DFT results

Crystal	Space group	Case	Theory	Remark	Result	observed
La₆NiAu₂	P2₁/c	-	r²SCAN	-	net spin moment (with spin-orbit coupling) 0.42 μB per formula unit	-
amorphous Zn53Hf17Sn16In14 oxide	-	-	r²SCAN	a learned potential made the glass	static dielectric constant 16.137	-
La2FeGeO6	P-1	-	r2SCAN+U	-	energy above hull 8 meV/atom; density 6.89 g/cm³	-
CaLaIrPd	F4̄3m	-	r²SCAN	-	formation energy -0.64 eV/atom	-
LuCuSn	P6₃mc	-	r2SCAN with spin–orbit coupling	The undoped crystal's own electrons and holes change the coefficient by 10 μV/K or more up to 10²¹ per cm³ at 300 K, up to 10²¹ at 600 K and up to 10²¹ at 900 K, and the second set's often at heavier doping and lower temperature too. Those values, of which some even have their sign reversed, hang on the overlap, and on giving electrons and holes the same relaxation time. r2SCAN can close a real gap. HSE06 gives these bands no gap	undoped Seebeck coefficient (a, 300 K) -11 μV/K; undoped Seebeck coefficient (a, 600 K) -22 μV/K; undoped Seebeck coefficient (a, 900 K) -31 μV/K; undoped Seebeck coefficient (c, 300 K) -10 μV/K; undoped Seebeck coefficient (c, 600 K) -17 μV/K; undoped Seebeck coefficient (c, 900 K) -20 μV/K	-
BaPdPb3	I4mm	-	GGA-PBEsol	-	elastic constant C44 15.20 GPa; Poisson's ratio (Hill average) 0.362; longitudinal speed of sound in a polycrystal 2.765 km/s; transverse speed of sound in a polycrystal 1.288 km/s; elastic Debye temperature 140.3 K	-
Fe₅Si	P6̄2m	-	PBEsol+DMFT	-	largest lasting moment of a d shell in the paramagnet 0.784 μB; largest instantaneous moment of a d shell 1.921 μB; mass enhancement of the quasiparticles 2.046	-
LiSiC	P-3m1	-	HSE	-	volume 12.3 Å³/atom	-
TiMnIrSi	F-43m	at 300 K	r²SCAN	-	frequency below which heat is carried (50%) 93 cm-1; frequency below which heat is carried (90%) 284 cm-1	-
rock-salt ytterbium monosulfide	-	-	r2SCAN0	-	theoretical band gap 1.80 eV	band gap = 1.0 eV (approximate)
Cd3BeS4	I-42m	Cl on S's site, in the growth that favours it most	r2SCAN with HSE06 band edges	-	formation energy with Fermi level in mid gap -0.01 eV	-
CsKCrO₄	P2₁/m	-	r²SCAN	-	volume 19.1 Å³/atom	-
SnWO4	Pnna	electrons	r2SCAN with spin–orbit coupling	-	Seebeck coefficient at 900 K (doping 1e+18 per cm³) -720 μV/K; Seebeck coefficient at 900 K (doping 1e+19 per cm³) -528 μV/K; Seebeck coefficient at 900 K (doping 1e+20 per cm³) -330 μV/K; Seebeck coefficient at 900 K (doping 1e+21 per cm³) -137 μV/K	-
ZrNbTe₄	P2/m	-	r2SCAN+rVV10	-	exfoliation energy 24.0 meV/Å²; exfoliation energy 102 meV/atom; layer states at Fermi level 0.51 per eV per atom; layer work function 4.78 eV; layer thickness between outermost nuclei 3.64 Å	-
ZrCuZn	P6₃/mmc	-	r²SCAN	-	volume 15.8 Å³/atom	-
Tl3YAc2S6	C2/m	-	r2SCAN+rVV10	-	mean Bader basin volume (Tl) 31.6 Å³; mean Bader basin volume (Y) 14.9 Å³; mean Bader basin volume (Ac) 24.7 Å³; mean Bader basin volume (S) 31.7 Å³	-